DFT results

ordered NbGa1.5Al1.5 (P-4m2) was studied in r²SCAN, where its ω_p equals 1.58 eV, its square root of the mean-square Fermi velocity equals 3.15 ×10⁵ m/s, its ρ·λ equals 69.9 ×10⁻¹⁶ Ω m², its ω_p,min equals 1.06 eV, its largest intraband plasma frequency equals 2.30 eV and its figure of merit ρλ along the optimal transport axis equals 34.5 ×10⁻¹⁶ Ω m².
Within r²SCAN, ZrRu6Al5 (Immm) is found to have an elastic stiffness C44 of 111 GPa, an elastic stiffness C55 of 91.2 GPa and an elastic stiffness C66 of 108 GPa.
Within r2SCAN+U, Sr2ScMoO6 (C2/m) is found to have a shortest Mo–O bond length of 1.90 Å, a shortest Sc–O bond length of 2.08 Å and a shortest Sr–O bond length of 2.55 Å.
Within r2SCAN+rVV10, ZrVSe4 (C2/m) is found to have an elastic stiffness C11 of 42.0 GPa, an elastic stiffness C12 of 15.4 GPa, an elastic stiffness C13 of 28.9 GPa, an elastic stiffness C22 of 98.2 GPa, an elastic stiffness C23 of 28.9 GPa and an elastic stiffness C33 of 77.0 GPa.
Ca3ScSe4 (P4/mmm) was studied in r²SCAN, where its EFG V_zz (Sc) equals -1.69 ×10²¹ V/m², its Sc-site field-gradient asymmetry parameter equals 0.00, its unsigned quadrupole coupling constant (QCC) of Sc equals 9.00 MHz and its highest NQR transition frequency for Sc equals 1.93 MHz.
SrO2 (Pnma) (biaxially strained by +0.8% in the (001) plane) was studied in GGA-PBEsol, where its longest O–neighbour distance in the first coordination sphere equals 1.487 Å and its strain perpendicular to the (001) plane equals -1.198 %.
The (110) surface of NdCo2Ga5 (Immm) (no spin) was studied in r²SCAN, where its E_vac − E_F equals 3.6 eV.
Within HSE, RbK2CeCl6 (P2_1/c) is found to have a computed direct gap E_g^dir of 4.87 eV.
Electron transport in BaPb (Cmcm) was studied in HSE06+SOC, where its thermoelectric power (TEP) at 600 K with doping of 1e+18 per cubic centimetre equals -12 μV/K, its thermoelectric power (TEP) at 600 K with doping of 1e+19 per cubic centimetre equals -12 μV/K, its thermoelectric power (TEP) at 600 K with doping of 1e+20 per cubic centimetre equals -12 μV/K and its thermoelectric power (TEP) at 600 K with doping of 1e+21 per cubic centimetre equals -21 μV/K.
Within r²SCAN, CaMgB14 (Imma) (temperature: 300 K) is found to have a phonon frequency below which 50% of the heat is carried for a grain size of 100 nm of 218 1/cm and a phonon frequency below which 90% of the heat is carried for a grain size of 100 nm of 443 1/cm.
Within r2SCAN+rVV10, Y6ScTe8 (Fm-3m) is found to have a ΔE_f of -1.6 eV/atom.
BaCuTeF (P4/nmm) (structure relaxed at the r²SCAN level) was studied in B3LYP, where its computed E_gap equals 2.4 eV. In experiments on it, the band gap is 2.3 eV (298 K, bulk sample).
Within r2SCAN with HSE06 band edges, the tellurium vacancy (VTe) in Bi2TeO6 (P2_1/c) is found to have a number of singly occupied orbitals in the +4 charge state of 0.00, a number of singly occupied orbitals in the +3 charge state of 1, a number of singly occupied orbitals in the +2 charge state of 0.00, a number of singly occupied orbitals in the +1 charge state of 3, a number of singly occupied orbitals in the 0 charge state of 0.00 and a number of singly occupied orbitals in the -2 charge state of 0.00.
Within GGA-PBEsol, Co6Ge2B (Amm2) is found to have a resistivity ρ at 300 K of 170 μΩ·cm.
Within HSE, La3Pd4Cu4 (Immm) (+1.5% uniaxial strain along [100], other dimensions held) is found to have a computed E_gap of 0.0 eV.
C on P's site in B2AsP (P-4m2) was studied in HSE, where its acceptor ionization energy (0/-1) equals 0.06 eV and its (0/-1) charge transition level below the CBM equals 1.75 eV.
W3PtC2 (P-6m2) was studied in r²SCAN, where its volumetric mass density equals 17.54 g/cm³, its energy above the lowest-energy combination of other phases equals 51 meV atom⁻¹, its E_coh per atom equals 7.62 eV/atom and its DOS at the Fermi level equals 0.26 per eV per atom.
Within r2SCAN+SOC, NaCu3Te2 (R-3m) (remark: The undoped crystal's own electrons and holes change the coefficient by 10 μV/K or more up to 10¹⁸ per cm³ at 600 K and up to 10¹⁹ at 900 K, and the second set's often at heavier doping and lower temperature too. Those values, of which some even have their sign reversed, hang on the gap, and on giving electrons and holes the same relaxation time. r2SCAN usually makes a gap too narrow. HSE06 gives these bands a gap of 0.79 eV) is found to have an undoped conductivity σ divided by scattering time τ at room temperature of 0.00038 ×10¹⁸ per Ω m s, an undoped conductivity σ divided by scattering time τ at 600 K of 0.054 ×10¹⁸ per Ω m s and an undoped conductivity σ divided by scattering time τ at 900 K of 0.38 ×10¹⁸ per Ω m s.
beta-Li2TiO3 (C2/c) was studied in r²SCAN, where its average LO phonon energy equals 89 meV.
K2LiTlSb2 (Ibam) was studied in r2SCAN+rVV10, where its CIE L* equals 64, its a* coordinate in CIELAB color space equals 4, its yellowness (b*) equals 1 and its CIELAB chroma equals 4.
Within r2SCAN and r2SCAN+rVV10, Cu3TaTe3Se (R3m) is found to have a maximum Pockels coefficient r_max of 1.46 pm/V, a max. electro-optic FOM (n³r) of 36.0 pm/V and a highest n³r normalized by the relative permittivity in the field direction of 4.11 pm/V.
An oxygen-on-nitrogen antisite defect (ON) in Sr2O(CN2) (R-3m) was studied in r2SCAN with HSE06 band edges, where its (+1/-1) charge transition level above the VBM equals 3.00 eV, its (+1/-1) charge transition level below the CBM equals 1.91 eV, its (-1/-2) charge transition level above the VBM equals 4.76 eV and its (-1/-2) charge transition level below the CBM equals 0.15 eV.
Within r²SCAN, LuRh3C (Pm-3m) (remark: metallic, and in good metals electrons carry most of the heat) is found to have a B/G of 2.47, a longitudinal sound velocity v_L of 5.41 km s⁻¹, a shear sound velocity of 2.77 km s⁻¹, a Debye velocity of 3.10 km s⁻¹, a Θ_D of 384 K and a κ_ph,min of 1.1 W/m-K.
Within HSE06+SOC, mobile holes (h⁺) in BaZnAs2O7 (P2_1/c) (remark: The holes are so heavy that they may hop rather than move in bands, which the calculation assumes) is found to have a thermoelectric power (TEP) at 600 K with doping of 1e+18 per cubic centimetre of 811 μV/K, a thermoelectric power (TEP) at 600 K with doping of 1e+19 per cubic centimetre of 612 μV/K, a thermoelectric power (TEP) at 600 K with doping of 1e+20 per cubic centimetre of 414 μV/K and a thermoelectric power (TEP) at 600 K with doping of 1e+21 per cubic centimetre of 217 μV/K.
K2GeSe3 (P-1) was studied in r2SCAN+rVV10, where its shortest Ge–Se bond length equals 2.30 Å and its shortest K–Se bond length equals 3.28 Å.
Within r²SCAN, Cu4In (Imma) is found to have an ω_p of 7.44 eV, a square root of the mean-square Fermi velocity of 9.78 ×10⁵ m/s, a ρ·λ of 9.09 ×10⁻¹⁶ Ω m², an ω_p,min of 6.56 eV, a largest intraband plasma frequency of 8.05 eV and a figure of merit ρλ along the optimal transport axis of 8.20 ×10⁻¹⁶ Ω m².
the (103) BaCdOS surface (I-4m2) was studied in r²SCAN, where its γ_surf equals 0.6 J/m2.
Within r²SCAN, Ta2VRu (P4/mmm) is found to have an unsigned quadrupole coupling constant (QCC) of V of 3.27 MHz, a highest NQR transition frequency for V of 0.701 MHz, an EFG V_zz (Ru) of 7.93 ×10²¹ V/m², a Ru-site field-gradient asymmetry parameter of 0.00, an unsigned quadrupole coupling constant (QCC) of Ru of 88.2 MHz and a highest NQR transition frequency for Ru of 26.5 MHz.
Within r2SCAN with the coupling to phonons, Ti8C3N4 (R-3m) (spin-orbit: if heavy) is found to have a r2SCAN electronic specific heat coefficient γ, including any spin-orbit correction of 11.96 mJ/(mol K²).
PdAuTe4 (C2/m) was studied in r2SCAN+rVV10, where its absorption cross section per particle volume (C_abs/V) for a small sphere immersed in water, 400 to 700 nm equals 15 μm²/μm³ and its absorption cross section per particle volume (C_abs/V) for a small sphere immersed in water, 700 to 1350 nm equals 2.3 μm²/μm³.
Within r²SCAN, SrTiN2 (P4/nmm) is found to have a V/N of 14 Å³ per atom.
Within r²SCAN, Cs2Gd4Cu4S9 (C2/m) is found to have an average volume of cesium atoms by Bader partitioning of 33.0 Å³, an average volume of gadolinium atoms by Bader partitioning of 16.6 Å³, an average volume of copper atoms by Bader partitioning of 14.2 Å³ and an average volume of sulfur atoms by Bader partitioning of 27.6 Å³.